First-principles data

r2SCAN meta-GGA predicts that ScZr2In3 (Cmmm) has a 44 component of the elastic stiffness tensor in Voigt notation of 76.3 GPa, a 55 component of the elastic stiffness tensor in Voigt notation of 77.0 GPa and a 66 component of the elastic stiffness tensor in Voigt notation of 45.8 GPa.